r2SCAN predicts that RhGe2 (C2/m) has an interband ε2 at 3 eV of 18 and an interband ε2 at 5 eV of 15.
r2SCAN predicts that GdRu3B2 (P6/mmm) has an interband ε2 at 3 eV of 15 and an interband ε2 at 5 eV of 8.2.
r2SCAN predicts that Ti2VSi6 (C222) has an interband ε2 at 3 eV of 16 and an interband ε2 at 5 eV of 23.
r2SCAN predicts that Sr2MgPd3As4 (P-4m2) has an interband ε2 at 0.5 eV of 53, an interband ε2 at 0.75 eV of 39, an interband ε2 at 1 eV of 25, an interband ε2 at 1.25 eV of 22, an interband ε2 at 1.5 eV of 11 and an interband ε2 at 2 eV of 5.2.